First-principles data

## zinc(II) sulfate (Pnma, no. 62), O vacancy (VO), site 8d at 0.12 0.07 0.33
r2SCAN with HSE06 band edges results
remark: further charges may be stable; By its imaginary polar vibration the perfect crystal would distort at 0 K, and these numbers are for the undistorted form
zero-phonon transition energy for electron capture by the q = +2 defect: 3.76 eV
classical NMP barrier (e⁻ capture, initial charge state +2): 0.00 eV

## distrontium stannate (P42/ncm, no. 138)
WC results
remark: doubtful: it includes the strain energy of another functional's geometry
formation energy: -2.63 eV atom⁻¹

## monoclinic lithium metavanadate, hole transport
r2SCAN + spin-orbit coupling results
remark: The holes are so heavy that they may hop rather than move in bands, which the calculation assumes
Seebeck coefficient (1e+18 cm⁻³ doping, 900 K): 858 uV/K
Seebeck coefficient (1e+19 cm⁻³ doping, 900 K): 660 uV/K
Seebeck coefficient (1e+20 cm⁻³ doping, 900 K): 461 uV/K
Seebeck coefficient (1e+21 cm⁻³ doping, 900 K): 263 uV/K

## Sn4Ni15Hf (P4/mmm, no. 123)
DFT-r2SCAN results
reflectance (λ = 450 nm): 48 %
reflectance (λ = 550 nm): 62 %
reflectance (λ = 633 nm): 68 %
reflectance (λ = 650 nm): 68 %

## Zn6HfSc2 (P6/mmm, no. 191)
DFT-r2SCAN results
ε1 at 633 nm: -5.3
imaginary part of the dielectric constant at a wavelength of 633 nm: 13

## baddeleyite-type hafnium(IV) oxide, Si-Ta pair (SiHf–TaHf)
PBE0 results
remark: some electrons of Si_Hf–Ta_Hf(-2) may be the host's own; some electrons of Si_Hf(-2) may be the host's own
Eb ((Si_Hf-Ta_Hf)^2- formed from Si_Hf^2- + Ta_Hf^0, isolated defects minus complex): 0.11 eV

## SrHfO3 (R-3)
r2SCAN+D3(BJ)-ATM results
volume per atom: 14.7 Å³ per atom

## BaSiB2Se6 (P1, no. 1), neutral Si vacancy (VSi), Si-rich
DFT-r2SCAN results
remark: ends as another defect, in which one B atom has moved into the empty site
ΔM_tot: 0.0 μ_B

## B-Ta2O5 (C2/c), Y on Ta's site, in the growth that favours it most
r2SCAN with HSE06 band edges results
remark: further charges may be stable
formation energy (EF = Eg/2): 2.11 eV

## GaZn2LiSe4 (I-42m, no. 121)
optB88-vdW results
computed smallest direct gap: 1.564 eV

## TaPtBaO6 (P312, no. 149)
DFT-r2SCAN results
partial DOS of Ba 5d states at EF per eV and Ba atom: 0.019
partial DOS of Pt 5d states at EF per eV and Pt atom: 0.49
partial DOS of Ta 5d states at EF per eV and Ta atom: 0.027
partial DOS of O 2p states at EF per eV and O atom: 0.13

## AgMgSc4 (P4/mmm, no. 123)
DFT-r2SCAN results
partial DOS of Sc 3d states at EF per eV and Sc atom: 0.75
partial DOS of Ag 4d states at EF per eV and Ag atom: 0.052

## Ti3Te (Pm-3m, no. 221)
DFT-r2SCAN results
volume-specific absorption cross-section σ_abs/V of a small sphere in H₂O (400–700 nm): 17 μm²/μm³
volume-specific absorption cross-section σ_abs/V of a small sphere in H₂O (700–1350 nm): 4.7 μm²/μm³

## FeCoP2O7 (P1, no. 1)
r2SCAN+U results
electron DOS effective mass: 26 mₑ
effective density of states in the conduction band at 300 K: 3.3e+21 cm^-3
energy of the next same-spin conduction band above the lowest conduction band: 0.61 eV
m*_DOS,h: 22 mₑ
valence band effective density of states Nv at 300 K: 2.6e+21 cm^-3
valence-band separation Ev1 − Ev2 within the VBM spin channel: 0.89 eV

## IrSnCuS4 (Imma, no. 74), (101) facet, terminated by Sn over Cu and, on the other side, terminated by Cu over 2 S
DFT-r2SCAN results
mean surface energy γ: 0.52 J m⁻²
mean tensile surface stress τ (in-plane average): 0.0 N/m

## Fe7Ca2O11 (C2/m, no. 12), (001) facet, terminated by O over Fe, from the bulk band edges
DFT-HSE06 results
VBM depth below vacuum: 5.26 eV

## Ge2ON2 (Cmc21, no. 36), C-for-N substitution (CN), in equilibrium with the phases into which the crystal would decompose
r2SCAN with HSE06 band edges results
remark: further charges may be stable
formation energy (EF = Eg/2): 2.50 eV

## Ga5Ag2Mg4 (P2/m, no. 10)
DFT-r2SCAN results
partial DOS of Ag 4d states at EF per eV and Ag atom: 0.037
partial DOS of Ga 4s states at EF per eV and Ga atom: 0.10
partial DOS of Ga 4p states at EF per eV and Ga atom: 0.39

## HfZr3S3Se5 (Cm), +4.5% shear strain between [010] and [100]
SevenNet-0+D3(BJ) (machine-learned potential) results
E_strain: 1.172 meV per atom
shear stress component: 0.348 GPa

## Sc5CaS6 (C2/m, no. 12)
DFT-r2SCAN results
λ_dip (reflectance): 440 nm
minimum reflectance of the dip: 3 %

## Bi2LaBaS6 (P21/c, no. 14), (011) facet, terminated by S over S, from the bulk band edges
r2SCAN+rVV10 results
surface EA: 4.04 eV

## RuLuNaH6 (F-43m, no. 216)
HSE06+BSE results
remark: doubtful
binding energy E_bind of the lowest momentum-direct exciton: 0.741 eV
real part of the complex refractive index at 589 nm with excitonic effects: 2.389

## α-germanium(II) selenide (Pnma, no. 62)
r2SCANh results
electronic dielectric constant: 10.4

## RuSn2 (I4/mcm)
optB86b-vdW results
near-Fermi-level density of states (DOS, window half-width ≈ 0.4 eV): 0.688 states/eV per atom